DFT results

Calculations on W5Mn3 in P4/mmm with GGA-PBEsol yield a volume of 13.9 Å³/atom.
Calculations on arsenic monosulfide in Fm$\bar{3}$m (4.5 GPa) with LDA (remark: doubtful: it includes the strain energy of another functional's geometry) yield an enthalpy relative to the C2/c structure of 91.89 meV/atom.
With r²SCAN+rVV10, we obtain for C$_{12}$H$_{14}$Cl$_4$N$_4$O$_2$Pt in P$\bar{1}$ a hole mass (at 3° from a) of 17 m_e.
With r²SCAN, we obtain for IrAuSe$_4$ in P2/m an electron mass (along b) of 0.23 m_e, an electron mass (at 8° from [10−1]) of 0.25 m_e and an electron mass (at 13° from [101]) of 4.3 m_e.
Calculations on AuSrSi in P2$_1$3 with r²SCAN yield a sunlight absorbed by an opaque piece of 50 %, a daylight through a 10 nm film of 34 % and a mean interband ε2 from 800 to 2500 nm of 31.
With GGA-PBEsol, we obtain for YInAl2N4 in I-4 (+1.5% biaxial strain in the (001) plane) a lowest optical phonon at the zone centre (negative if imaginary) of 168.0 cm⁻¹.
Calculations on ZnPd$_2$Sc in P4/mmm with HSE yield a lowest optical phonon at the zone centre (negative if imaginary) of 112.6 cm⁻¹.
Calculations on ordered Sr$_{0.25}$Ca$_{0.75}$Si in Pmm2 with r²SCAN yield a volume of 24.7 Å³/atom.